Calculated properties

Crystal; Symmetry; Method; B0 [GPa]
intermetallic Ba₂Sr₇; P3̄1m, #162; r2SCAN meta-GGA; 11
Nd3Te4; I-43d; r2SCAN+rVV10; 63
LiEu₂IrO₆ (lithium europium iridium oxide); P2₁/c, #14; r2SCAN meta-GGA; 114
CdIn₂GeP₄; I4̄2m, #121; r2SCAN+rVV10; 73
Ac₂PtBiSb (actinium platinum bismuth antimonide); P6̄m2, #187; r2SCAN+D4; 72
Mg6GaBi; Amm2; r2SCAN meta-GGA; 43
intermetallic ZrTaZn₆; P4/mmm, #123; r2SCAN meta-GGA; 124
Zn2BeO3; Cmc21; r2SCAN+rVV10; 175
Ca₄IrO₆ (calcium iridium oxide); R3̄c, #167; r2SCAN meta-GGA; 121
BeAlBS₄; I4̄, #82; r2SCAN meta-GGA; 79
RhPt5Cu4; P4/mmm; DFT (PBEsol); 238
intermetallic TaTi₂W₂Mo; Amm2, #38; PET-OMAD-S (machine-learned potential); 191
ScAlB₂O₆; C2/c, #15; r2SCAN meta-GGA; 233
V₅W₃O₂₀ (vanadium tungsten oxide); P1, #1; r2SCAN+U; 121
CuSe₃Br; Pmna, #53; MS2; 19
La2Pd3ZnAl4; P-4m2; r2SCAN meta-GGA; 97
Bi₂MgSnO₆ (bismuth magnesium tin oxide); P2₁/c, #14; r2SCAN meta-GGA; 146
Sc2Mn3Si4; P21/c; r2SCAN meta-GGA; 89
LaScTaIr2; I-4m2; r2SCAN meta-GGA; 140
AgZn₃InO₅ (silver zinc indium oxide); P1, #1; r2SCAN meta-GGA; 127
Cu2HgGeSe3Te; Ama2; PET-MAD-S 1.6 (machine-learned potential); 56
intermetallic MgAgBi; P4/nmm, #129; PET-MAD-S 1.6 (machine-learned potential); 50
intermetallic Sc₃Sn; P6₃/mmc, #194; r2SCAN meta-GGA; 72
CsHf₂N₃ (cesium hafnium nitride); I4/mmm, #139; r2SCAN meta-GGA; 156